Q: What does DSH give for NaBaAgHfS4 (space group P-42c)?
A: The calculated bandgap is 3.35 eV.

Task: estimate the rSCAN result for Mo3Sb7 (space group Im-3m) (+2% uniaxial strain along [001]).
Answer: calculated bandgap 0.00 eV

Task: estimate the r2SCAN+rVV10 result for PSe (space group C2/m).
Answer: calculated bandgap 1.26 eV

Task: estimate the DD-r2SCANH with spin-orbit coupling result for ZrSrSe3 (space group Pnma).
Answer: calculated bandgap 0.93 eV

Task: estimate the r2SCAN result for Mn2CoPo3 (space group P63/mcm).
Answer: calculated bandgap 0.00 eV

Q: What does r2SCAN give for PtBa5N (space group C2/c)?
A: The calculated bandgap is 0.00 eV.

Task: estimate the HSE06 with spin-orbit coupling result for SiSe (space group Pnma).
Answer: calculated bandgap 0.40 eV

Q: What does HSE06 give for Ba2PO3N (space group Pnma)?
A: The calculated bandgap is 4.95 eV.

Task: estimate the BLYP+D3 result for CdMgSSe (space group Pmm2).
Answer: calculated bandgap 1.82 eV

Q: What does HSE06 give for CoP (space group Pnma)?
A: The calculated bandgap is 0.00 eV.

Q: What does r2SCANh give for InCsSiO4 (space group R-3)?
A: The calculated bandgap is 4.40 eV.

Q: What does GW (G₀W₀@HSE06) give for Zr2N2O (space group I4/mmm) (+3% biaxial strain in the (100) plane, other dimensions held)?
A: The calculated bandgap is 3.18 eV.